| Crystal | Space group | Theory | Remark | Result |
|---|---|---|---|---|
| SnCu4Mg | No. 216 | RPBE+D3 | - | cell volume 347.3 Å³; number of formula units Z 4 |
| BaCs2SiO4 | No. 64 | r²SCAN | - | cell volume 1326 Å³; number of formula units Z 8 |
| CuKC2 | No. 123 | GGA-PBEsol | - | cell volume (4 atoms) 87.88 Å³ |
| InGa5N6 | No. 25 | r²SCAN | - | cell volume (Z = 1) 144.8 Å³; volume per atom 12.06 Å³ |
| V2Sc5MgLiN8 | No. 156 | r²SCAN | - | cell volume (17 atoms) 181.6 Å³ |
| MoV3Ti4N4 | No. 25 | GGA-PBEsol | - | cell volume 140.2 Å³; number of formula units Z 1 |
| SnSi3Ge4 | No. 25 | r²SCAN | - | cell volume 183.4 Å³; number of formula units Z 1 |
| BiSbTe3 | No. 10 | rVV10 | - | cell volume (10 atoms) 351.9 Å³ |
| NaRuPb2O6 | P21/c | SevenNet-l3i5 (machine-learned potential) | - | cell volume (20 atoms) 284.3 Å³ |
| MoSSe | P-3m1 | PET-OMat-S+D3(BJ) (machine-learned potential) | - | cell volume (6 atoms) 111.5 Å³ |
| MgGeSb2 | I-42d | HISS | - | cell volume 494.5 Å³; number of atoms in the cell 16 |
| Zr3AgZn2 | P4/mmm | r²SCAN | doubtful: it relaxed to a cell whose proportions differ from the given one's by over 8% | cell volume (Z = 1) 113.5 Å³ |
| Ga2InCa | No. 63 | r²SCAN | - | cell volume (16 atoms) 357.6 Å³ |
| ZnSnO2 | No. 129 | rev-vdW-DF2 | - | cell volume 136.7 Å³; number of atoms in the cell 8 |
| perovskite-type rubidium niobate | No. 38 | GGA-PBEsol | - | cell volume (Z = 2) 134.4 Å³ |
| Ag2SiTe3 | No. 36 | r²SCAN | - | cell volume 731.8 Å³; number of formula units Z 4; volume per atom 30.49 Å³ |